1. Cr2UO6 (P-31m): r2SCAN meta-GGA density 7.29 g/cm³, energy above competing phases -18 meV/atom, cohesive energy 6.09 eV/atom [experimental value: Cr2UO6 (phase not stated): density 7.31 g/cm³ (calculated from X-ray cell, powder X-ray diffraction)]
2. amorphous Ta68Zr32 oxide: r2SCAN+rVV10 (remark: a learned potential made the glass) density 7.214 g/cm³, Young's modulus 115.455 GPa, mean coordination of the cations 6.079, mean bond length 2.032 Å, formation energy -3.216 eV/atom
3. SrNbO3 (#74): r2SCAN meta-GGA density 5.79 g/cm³, energy above competing phases 1 meV/atom, cohesive energy 6.44 eV/atom, states at Fermi level 0.25 per eV per atom
4. Hf2Ti2Mn6BeSi (#164): r2SCAN meta-GGA density 7.77 g/cm³, cohesive energy 4.41 eV/atom, states at Fermi level 0.792 per eV per atom
5. CdSnSTe (P2/m): r2SCAN meta-GGA density 6.231 g/cm³, mean distance to the nearest neighbour 2.911 Å, lattice constant a 7.227 Å, lattice constant b 4.207 Å, lattice constant c 7.269 Å, β of the conventional cell 109.5 °
6. Fe5Ni4 (#139): r2SCAN meta-GGA density 8.43 g/cm³, energy above competing phases 9 meV/atom, cohesive energy 4.75 eV/atom, states at Fermi level 0.64 per eV per atom
7. germanium-arsenic-selenium glass (32 at.% Ge, 29 at.% As and 39 at.% Se): r2SCAN+rVV10 (remark: a learned potential made the glass) density 4.68 g/cm³
8. amorphous Sb20Te66Se14: r2SCAN+rVV10 density 5.707 g/cm³, Young's modulus 20.179 GPa, mean coordination 2.477, mean bond length 2.821 Å, formation energy 0.029 eV/atom
9. Nd7Mn9O28 (Pm): r2SCAN meta-GGA density 6.34 g/cm³, energy above competing phases 21 meV/atom
10. Si28.8Al10.7O34.5N26 glass: r2SCAN+rVV10 (remark: a learned potential made the glass) density 2.87 g/cm³
11. CuAg5 (#65): r2SCAN meta-GGA density 10.18 g/cm³, mean distance to the nearest neighbour 2.811 Å, lattice constant a 4.027 Å, lattice constant b 12.05 Å, lattice constant c 4.053 Å, mean distance from the Cu site to its 12 nearest neighbours 2.829 Å
12. MgNi2Pd5 (P4/mmm): r2SCAN meta-GGA density 9.92 g/cm³, energy above competing phases 36 meV/atom, cohesive energy 4.15 eV/atom, states at Fermi level 0.69 per eV per atom